Simulation summary

zinc-blende SiGe (F-43m) by r2SCANh => calculated Eg 1.20 eV; vs measured: Si0.5Ge0.5 (alloy, amorphous): optical gap = 1.43 eV (film, hydrogenated a-Si,Ge:H, about 50 at.% Ge, magnetron sputtered, Tauc plot)
AgBiTeO6 (P-31c, #163) by HSE06 => calculated Eg 0.57 eV
Ca8Cu3In4N5 (Immm) by HSE06 => calculated Eg 0.00 eV
CsAs3O8 (C2/c, #15) by HSE06 => calculated Eg 4.60 eV